First-principles data

| crystal | symmetry | case | method | remark | result |
|---|---|---|---|---|---|
| HfRhIrPt | Pmmm | - | r²SCAN | - | L* value 73; CIE a* 8; CIE b* -9; CIELAB chroma 12 |
| Sr2CuO2F2 | I4/mmm | at 600 K | r²SCAN | - | grain-interior phonon thermal conductivity parallel to a at 100 nm grain size 3.3 W/mK; κ_L along b in a single 100 nm grain 3.3 W/mK; lattice contribution to the thermal conductivity along c within one grain of size 100 nm 1.9 W/mK |
| Ga2 Mg1 Sr1 Zn2 | P-3m1, trigonal | - | r²SCAN | - | atomic volume 20.6 A^3/atom |
| BaY2O4 | Pnma | Mg on Y's site, site 4c at 0.07 0.25 0.39 | r2SCAN with HSE06 band edges | further charges may be stable | (1+/1-) thermodynamic transition level above the valence band edge 0.96 eV; (1+/1-) thermodynamic transition level below the conduction band edge 3.87 eV |
| CuAl2(101) grown on AgTaF6(001) | - | - | r2SCAN+rVV10 | this method failed a lab check: work of separation | work per unit area to separate the interface into two free surfaces 1.01 J/m² |
| TiPt3Ag2 | Cmmm | - | r2SCAN+SOC | - | formation enthalpy -0.42 eV/atom |
| C1 Fe2 Ta4 | Fd-3m, cubic | - | r²SCAN | - | shortest Ta–C bond length 2.19 Å; shortest Ta–Fe bond length 2.53 Å |
| Cs2Hg3Br8 | C2/m | - | r2SCAN+rVV10 | - | m_h* (∥ b) 1.6 m_e; m_h at 2° to [001] 2.8 m_e; m_h at 2° to the (100) plane normal 33 m_e |
| As2 O1 Se2 | C2/m, monoclinic | - | DSH | - | theoretical band gap E_g 1.40 eV |
| Ag2 As1 Mg2 P1 | P4mm, tetragonal | 1 + 1 superlattice | r²SCAN | - | atomic volume 18.3 A^3/atom |
| Co5 Fe1 Ti6 | Immm, orthorhombic | - | MACE-MPA-0 (machine-learned potential) | - | frequency of the lowest Γ-point optical mode (negative values denote imaginary frequencies) 102.8 cm-1 |
| Fm-3m Al(111) on Pmn21 Cu2HgSiS4(010) | - | - | r2SCAN+rVV10 | this method failed a lab check: work of separation | work per unit area to separate the interface into two free surfaces 0.666 J/m² |
| Cd1 Cu1 O2 Rb1 | P2/c, monoclinic | - | r²SCAN | - | energy above the convex hull 48 meV per atom; energy of cohesion 3.37 eV/atom; calculated density 5.30 g/cm³ |
| Nb1 O6 Pb2 Ta1 | P4/mmm, tetragonal | - | r²SCAN | - | atomic volume 13.4 A^3/atom |
| Bi8 F6 Ti1(1 1 2) surface | P4/nmm, tetragonal | - | r²SCAN | perhaps lowered by a distortion | surface energy γ 0.13 J/m² |
| ordered Hf0.5Ti0.5Pd | P4/mmm, tetragonal | - | r²SCAN | - | mean net atomic charge of Hf from Bader analysis 1.45 e; mean net atomic charge of Ti from Bader analysis 1.16 e; mean net atomic charge of Pd from Bader analysis -1.30 e |